Crystal & Symmetry & Functional & Remark & Result \\
\hline
BaTa$_2$O$_6$ & P-31m, #162 & DFT (r2SCAN) & - & unit cell volume (9 atoms) 141.3 Å³; volume per atom 15.69 Å³ \\
Sr$_2$NiSeO$_6$ & Fm-3m, #225 & DFT (r2SCAN) & - & unit cell volume (40 atoms) 456.4 Å³; volume per atom 11.41 Å³ \\
Mn2CoZn & F-43m & DFT-LDA & not the ground state; doubtful & unit cell volume (16 atoms) 173.8 Å³ \\
MnHfN2 & P3m1 & hybrid DFT (HSE06) & doubtful: a missing or small moment may come from starting with too little spin, or none & unit cell volume 43.95 Å³; number of formula units Z 1; volume per atom 10.99 Å³ \\
SnPbAuBr$_7$ & P1, #1 & DFT (PBEsol) & - & unit cell volume 310.2 Å³; number of formula units Z 1; volume per atom 31.02 Å³ \\
Zr$_6$NiGa$_2$ & P-62m, #189 & DFT (r2SCAN) & - & unit cell volume (Z = 1) 179.6 Å³ \\
ThH2Cl2 & R-3m & r2SCAN+rVV10 & - & unit cell volume (hexagonal axes) 286.8 Å³; number of formula units Z 3; volume per atom 19.12 Å³ \\
Ba$_2$CaUO$_6$ & P2$_1$/c, #14 & DFT (r2SCAN) & - & unit cell volume (Z = 2) 327.6 Å³ \\
Sb$_2$SeTe$_2$ & R3m, #160 & r2SCAN+D3(BJ) & - & unit cell volume (hexagonal axes, Z = 3) 459.3 Å³; volume per atom 30.62 Å³ \\
ScRhV$_2$O$_8$ & C2/m, #12 & r2SCAN+U & - & unit cell volume (24 atoms) 298.1 Å³ \\
ScHf$_3$Ta$_2$ & P-62m, #189 & MACE-MPA-0 (machine-learned potential) & - & unit cell volume (6 atoms) 125.5 Å³ \\
BaYCuO$_3$ & P2$_1$/c, #14 & DFT (r2SCAN) & - & unit cell volume 430.8 Å³; number of atoms in the cell 24 \\
CuAgB2S4 & I-4 & DFT (r2SCAN) & - & unit cell volume (16 atoms) 242.1 Å³ \\
RbSb(BF$_4$)F$_3$ & R3, #146 & DFT (r2SCAN) & - & unit cell volume (hexagonal axes) 507.9 Å³; number of formula units Z 3; volume per atom 16.93 Å³ \\
NbW$_3$Se$_8$ & P-6m2, #187 & GFN1-xTB (tight binding) & - & unit cell volume 222.8 Å³; number of atoms in the cell 12; volume per atom 18.57 Å³ \\
In$_2$Ga$_2$P$_3$As & Amm2, #38 & DFT-LDA & - & unit cell volume 365.3 Å³; number of formula units Z 2; volume per atom 22.83 Å³ \\
CaPdAgZn & R3m, #160 & DFT (PBEsol) & - & unit cell volume (hexagonal axes, Z = 3) 241.9 Å³ \\
TiC & P6$_3$/mmc, #194 & DFT (r2SCAN) & - & unit cell volume 43.04 Å³; number of formula units Z 2; volume per atom 10.76 Å³ \\
Rb$_2$Po$_2$O$_5$ & P2$_1$/c, #14 & DFT (r2SCAN) & - & unit cell volume 343.8 Å³; number of atoms in the cell 18 \\
LaNiZn4 & P-6m2 & DFT (r2SCAN) & - & unit cell volume 101.6 Å³; number of formula units Z 1; volume per atom 16.94 Å³ \\
Ca2MgCu4 & I4/mcm & DFT (r2SCAN) & - & unit cell volume (Z = 4) 573.2 Å³ \\
Ba$_2$I$_3$Br & P-3m1, #164 & DFT (r2SCAN) & - & unit cell volume (6 atoms) 241.6 Å³; volume per atom 40.27 Å³ \\
Mg$_3$Cd$_2$Be$_2$ZnS$_8$ & P2, #3 & PET-OMat-S (machine-learned potential) & - & unit cell volume 335.0 Å³; number of formula units Z 1 \\
CaTiOF$_4$ & Pc, #7 & DFT (r2SCAN) & - & unit cell volume (28 atoms) 388.4 Å³; volume per atom 13.87 Å³ \\
GeSi$_7$ & R3m, #160 & DFT (PBE) & - & unit cell volume (hexagonal axes) 499.1 Å³; number of formula units Z 3 \\
Mg$_2$Hg$_6$S$_5$Se$_3$ & P3m1, #156 & BEEF-vdW & - & unit cell volume 449.2 Å³; number of formula units Z 1 \\
Ti3TaN4 & Pm-3m & DFT (r2SCAN) & - & unit cell volume (Z = 1) 78.40 Å³ \\
In$_2$Se & Fmm2, #42 & DFT-LDA & - & unit cell volume 311.7 Å³; number of atoms in the cell 12 \\
ScAuGe & P6$_3$mc, #186 & DFT (PBE) & - & unit cell volume (6 atoms) 114.2 Å³ \\
Pb$_4$BiSbBr$_2$ & P2/m, #10 & SCAN & - & unit cell volume 268.8 Å³; number of formula units Z 1; volume per atom 33.60 Å³ \\
Ba2AgP & R3m & DFT-LDA & - & unit cell volume (hexagonal axes) 416.8 Å³; number of atoms in the cell 12 \\
In$_3$Al$_4$P$_4$As$_3$ & R3m, #160 & DFT (r2SCAN) & - & unit cell volume (hexagonal axes, Z = 3) 994.3 Å³ \\